## AgSiF6 in P-1, triclinic
vdW-DF-cx results
unit-cell volume: 95.01 Å³
number of atoms in the cell: 8

## Mn11In4Sn in P2/m, monoclinic
PBE results
unit-cell volume (Z = 1): 253.4 Å³

## SrO in P4/nmm, tetragonal
PBE+D3(BJ) results
unit-cell volume: 67.07 Å³
number of atoms in the cell: 4
volume per atom: 16.77 Å³

## Ta3TiC3Si in Cm, monoclinic
PBEsol results
unit-cell volume: 204.6 Å³
number of atoms in the cell: 16

## LaNi4Zn2 in I4/mmm
r²SCAN results
unit-cell volume: 198.0 Å³
number of formula units Z: 2

## MgLa2Hg3 in P4/mmm
HSE06 results
remark: doubtful: it relaxed to a cell whose proportions differ from the given one's by over 8%
unit-cell volume (6 atoms): 162.2 Å³
volume per atom: 27.03 Å³

## Li2MnScO4 in P-1, triclinic
r²SCAN results
unit-cell volume (16 atoms): 150.6 Å³

## MnV2O7 in Cc, monoclinic
r2SCAN+U results
unit-cell volume: 2226 Å³
number of atoms in the cell: 160

## TiNi6Zn in Cmmm, orthorhombic
r²SCAN results
unit-cell volume: 180.3 Å³
number of atoms in the cell: 16
volume per atom: 11.27 Å³

## Al3Co2 in P-3m1, trigonal
PBEsol results
unit-cell volume (5 atoms): 66.55 Å³

## HfZr3S8 in P1, triclinic
PBEsol results
unit-cell volume: 232.4 Å³
number of formula units Z: 1
volume per atom: 19.36 Å³

## ReAlSi in Pnma, orthorhombic
r²SCAN results
unit-cell volume: 161.2 Å³
number of atoms in the cell: 12

## Pb2ZrTiO6 in I4mm
SevenNet-0 (machine-learned potential) results
unit-cell volume: 284.7 Å³
number of atoms in the cell: 20

## Tl2MgMnBr6 in P2_1/c, monoclinic
r2SCAN+U+rVV10 results
unit-cell volume (20 atoms): 573.0 Å³
volume per atom: 28.65 Å³

## LaScPd2 in P4/mmm, tetragonal
PBEsol results
unit-cell volume (4 atoms): 80.62 Å³
volume per atom: 20.15 Å³

## V4GaC2P in P-6m2, hexagonal
PBEsol results
unit-cell volume: 89.57 Å³
number of formula units Z: 1